Simulation summary

r2SCAN gives Au2ZnGa in P4/mmm, #123 an ε″ (interband, 3 eV) of 8.7 and an ε″ (interband, 5 eV) of 4.1. r2SCAN gives Co4Pt3 in I4/mmm, #139 an ε″ (interband, 3 eV) of 12 and an ε″ (interband, 5 eV) of 5.7. r2SCAN gives SrIr2GeSi in I4mm, #107 an ε″ (interband, 0.5 eV) of 13, an ε″ (interband, 0.75 eV) of 14, an ε″ (interband, 1 eV) of 15, an ε″ (interband, 1.25 eV) of 17, an ε″ (interband, 1.5 eV) of 16 and an ε″ (interband, 2 eV) of 13. r2SCAN gives Tm3Ni6Si2 in Im-3m, #229 an ε″ (interband, 0.5 eV) of 88, an ε″ (interband, 0.75 eV) of 63, an ε″ (interband, 1 eV) of 29, an ε″ (interband, 1.25 eV) of 21, an ε″ (interband, 1.5 eV) of 32 and an ε″ (interband, 2 eV) of 28. r²SCAN+rVV10 predicts that La4NiBi2 in I4/mmm has an ε″ (interband, 3 eV) of 12 and an ε″ (interband, 5 eV) of 9.2. r2SCAN gives Ba5GeSi2 in I4/mcm, #140 an ε″ (interband, 3 eV) of 9.7 and an ε″ (interband, 5 eV) of 5.6. r2SCAN predicts that SrAgGa3 in I4mm, #107 has an ε″ (interband, 0.5 eV) of 29, an ε″ (interband, 0.75 eV) of 16, an ε″ (interband, 1 eV) of 16, an ε″ (interband, 1.25 eV) of 26, an ε″ (interband, 1.5 eV) of 42 and an ε″ (interband, 2 eV) of 12. r²SCAN+rVV10 predicts that Hf2Te3 in C2/m, #12 has an ε″ (interband, 0.5 eV) of 47, an ε″ (interband, 0.75 eV) of 31, an ε″ (interband, 1 eV) of 19, an ε″ (interband, 1.25 eV) of 13, an ε″ (interband, 1.5 eV) of 10 and an ε″ (interband, 2 eV) of 11. r2SCAN gives SrIrCu in Imma an ε″ (interband, 3 eV) of 11 and an ε″ (interband, 5 eV) of 6.3. r2SCAN gives Sr2Ag2Ga in C2/m, #12 an ε″ (interband, 3 eV) of 5.2 and an ε″ (interband, 5 eV) of 3.5. r2SCAN gives BaAuIn6 in P4/mmm, #123 an ε″ (interband, 3 eV) of 15 and an ε″ (interband, 5 eV) of 3.1. r2SCAN gives Ta2W in I4/mmm, #139 an ε″ (interband, 0.5 eV) of 38, an ε″ (interband, 0.75 eV) of 25, an ε″ (interband, 1 eV) of 35, an ε″ (interband, 1.25 eV) of 22, an ε″ (interband, 1.5 eV) of 15 and an ε″ (interband, 2 eV) of 18.